tetragonal FLiPbTe (space group P4/nmm, #129) | DFT-PBEsol | volume of the unit cell 171.0 Å³ | number of formula units Z 2 | volume per atom 21.37 Å³
rhombohedral CsGeLuS₄ (space group R-3, #148) | r2SCAN+rVV10 | cell volume (hexagonal axes, Z = 6) 1326 Å³
monoclinic BiCu₄In₃ (space group C2/m, #12) | PET-MAD-S 1.6 (machine-learned potential) | unit cell volume 614.1 Å³ | number of atoms in the cell 32
orthorhombic GeNa₂S₃ (space group Cmc2₁, #36) | r2SCAN+rVV10 | cell volume V (24 atoms) 588.5 Å³